formula  symmetry  method  result
C10H16B2N2O2  No. 15  r²SCAN+rVV10  O quadrupolar coupling magnitude 8.88 MHz; highest-frequency O NQR line 2.66 MHz; principal component of the electric field gradient at the nitrogen site -7.17 ×10²¹ V/m²; quadrupole asymmetry parameter for nitrogen 0.69; N quadrupolar coupling magnitude 3.54 MHz; highest-frequency N NQR line 3.27 MHz
Ga4 Mg1 Sc1  No. 71  r2SCAN  Mg quadrupolar coupling magnitude 7.20 MHz; highest-frequency Mg NQR line 2.12 MHz; principal component of the electric field gradient at the gallium site 4.23 ×10²¹ V/m²; quadrupole asymmetry parameter for gallium 0.23; Ga quadrupolar coupling magnitude 17.5 MHz; highest-frequency Ga NQR line 8.82 MHz
La2MgNi2  P4/mbm  r2SCAN  Mg quadrupolar coupling magnitude 3.05 MHz; highest-frequency Mg NQR line 0.916 MHz; principal component of the electric field gradient at the nickel site 3.98 ×10²¹ V/m²; quadrupole asymmetry parameter for nickel 0.11; Ni quadrupolar coupling magnitude 15.6 MHz; highest-frequency Ni NQR line 7.81 MHz
Bi1 Mg1 O6 Sr2  No. 14  r2SCAN  Bi quadrupolar coupling magnitude 28.3 MHz; highest-frequency Bi NQR line 4.71 MHz; principal component of the electric field gradient at the magnesium site 0.17 ×10²¹ V/m²; quadrupole asymmetry parameter for magnesium 0.53; Mg quadrupolar coupling magnitude 0.805 MHz; highest-frequency Mg NQR line 0.230 MHz